DFT results

crystal	symmetry	method	remark	result
tetragonal Cs2MoOBr5	I4mm	GGA-PBEsol	-	volume of the unit cell (18 atoms) 592.4 Å³
B2 RuAl	-	MS2	-	volume of the unit cell (2 atoms) 26.62 Å³
rhombohedral LiMnCrF6	R3	GGA-PBE	-	volume of the unit cell (hexagonal axes) 334.5 Å³; number of atoms in the cell 27
trigonal Hf3CrAl2C2	P3m1	r²SCAN	doubtful: a missing or small moment may come from starting with too little spin, or none	volume of the unit cell (Z = 1) 120.7 Å³; volume per atom 15.09 Å³
tetragonal La3LuLi4O4	I4mm	optPBE-vdW	-	volume of the unit cell (24 atoms) 568.0 Å³
orthorhombic AgCuAl2Se4	Amm2	r2SCAN+D4	-	volume of the unit cell (16 atoms) 364.7 Å³
monoclinic CsGe2I5	C2/m	r2SCAN+rVV10	-	volume of the unit cell (Z = 2) 641.9 Å³
hexagonal TiPtGe	P6_3mc	r²SCAN	-	volume of the unit cell 97.62 Å³; number of formula units Z 2; volume per atom 16.27 Å³
monoclinic La3Nb8O24	C2/m	r²SCAN	-	volume of the unit cell (Z = 2) 981.4 Å³; volume per atom 14.02 Å³
tetragonal Zr3Au2Al	P4/mmm	r²SCAN	-	volume of the unit cell 116.0 Å³; number of atoms in the cell 6
tetragonal Ba4Zr2TiNbO12	I4/mmm	GGA-PBE	-	volume of the unit cell (Z = 2) 574.7 Å³; volume per atom 14.37 Å³
GdCl2	R3m	r2SCAN+rVV10	-	volume of the unit cell (hexagonal axes, 9 atoms) 233.7 Å³